compound; space group; functional; calculated E_gap [eV]
FeMnKAs2; I-4m2; HSE06 hybrid DFT; 0.52
GaTlF6; R-3; HSE06 hybrid DFT; 5.00
Rh4AcKAs4; C2/m; HSE06 hybrid DFT; 0.00
GePH; P213; HSE06 hybrid DFT; 2.90